SrCd5Bi4 in No. 164, ε_[11-20] = -0.5%, uniaxial by vdW-DF -> theoretical band gap 0.0 eV
Nb5Ge2Sb in No. 69, Cd replacing Sb (Cd_Sb), 1/4 substitution by r2SCAN -> density of states within about 0.4 eV of the Fermi level 0.463 states/eV per atom
Rb2Li2ThO4 in No. 12 by r2SCAN -> energy above hull 17 meV/atom, cohesive energy 4.91 eV/atom, density 5.50 g/cm³, formation energy with spin-orbit coupling -2.477 eV/atom
CuSnO(AsO4) in No. 15 by r2SCAN -> field gradient Vzz (As) 2.86 ×10²¹ V/m², field gradient's asymmetry (As) 0.74, quadrupole coupling size (As) 21.5 MHz, highest NQR line (As) 11.7 MHz
pyrochlore Y2Ge2O7, electron carriers by r²SCAN + SOC -> Seebeck coefficient at 300 K (doping 1e+18 per cm³) -356 μV/K, Seebeck coefficient at 300 K (doping 1e+19 per cm³) -171 μV/K, Seebeck coefficient at 300 K (doping 1e+20 per cm³) -49 μV/K
Sr3GeCl2 in No. 71 by r²SCAN+rVV10 -> quadrupole coupling size (Cl) 2.40 MHz, highest NQR line (Cl) 1.23 MHz
BaMn2Ge2 in I4/mmm by PBEsol -> resistivity at 300 K 79 μΩ cm
C16H16CdO10S in C2, holes by r²SCAN + SOC (remark: The holes are so heavy that they may hop rather than move in bands, which the calculation assumes) -> Seebeck coefficient at 900 K (doping 1e+18 per cm³) 734 μV/K, Seebeck coefficient at 900 K (doping 1e+19 per cm³) 536 μV/K, Seebeck coefficient at 900 K (doping 1e+20 per cm³) 336 μV/K, Seebeck coefficient at 900 K (doping 1e+21 per cm³) 120 μV/K
L21 Ru2VGe by r2SCAN -> mean Bader charge (Ru) -0.68 e, mean Bader charge (V) 1.18 e, mean Bader charge (Ge) 0.18 e
Ag2AuZn4 in No. 65 by r2SCAN -> electrons per atom (filled shells, Ag 4d) 9.9, band centre from the Fermi level (filled shells, Ag 4d) -5.54 eV, electrons per atom (filled shells, Au 5d) 9.8, band centre from the Fermi level (filled shells, Au 5d) -5.11 eV, electrons per atom (filled shells, Zn 3d) 10, band centre from the Fermi level (filled shells, Zn 3d) -7.67 eV
double perovskite Ca2MgWO6 by r2SCAN -> depth of the self-trapped electron's level 1.49 eV, electron self-trapping energy 0.53 eV, self-trapping energy of an electron on a metal or metalloid 0.53 eV
Ti2ZrRuN4 in No. 187, pressure: 9 GPa by optB88-vdW -> density of states within about 0.2 eV of the Fermi level 0.657 states/eV per atom